Computed values

Li7N2H (space group P-6m2, no. 187) by r2SCAN meta-GGA => unit-cell volume 110.5 Å³, number of atoms in the cell 10
Sn3InNi4Y2 (space group P-4m2, no. 115) by r2SCAN meta-GGA => unit cell volume 190.7 Å³, number of formula units Z 1
Pd2GeSi (space group Pmn21) by MACE-MPA-0 (machine-learned potential) => unit cell volume (8 atoms) 124.2 Å³
body-centered cubic V by r2SCAN meta-GGA => volume of the unit cell 26.55 Å³, number of atoms in the cell 2
Gd3KO2NI3 (space group C2/m, no. 12) by r2SCAN+rVV10 => volume of the unit cell 1059 Å³, number of formula units Z 4, volume per atom 26.47 Å³
Ga2SbAs (space group Pmc2_1, no. 26) by r2SCAN+rVV10 => volume of the conventional unit cell 202.8 Å³, number of formula units Z 2
Sn3Au3Si (space group Cm, no. 8) by PET-OMat-S (machine-learned potential) => unit cell volume 328.2 Å³, number of atoms in the cell 14
ZrBaO2F2 (space group R3m, no. 160) by SevenNet-0 (machine-learned potential) => unit-cell volume (hexagonal axes, Z = 3) 273.6 Å³